Ta5W4Ni (space group P4/mmm, No. 123) | HSE06 | cell volume 163.2 Å³ | number of atoms in the cell 10
W2MoC3 (space group Cm) | r2SCAN | cell volume 250.5 Å³ | number of atoms in the cell 24
K3O4F (space group I4/mmm, No. 139) | HSEsol | cell volume 266.3 Å³ | number of formula units Z 2
Zn3SeTe2 (space group P3m1, No. 156) | PBE | cell volume (Z = 1) 163.9 Å³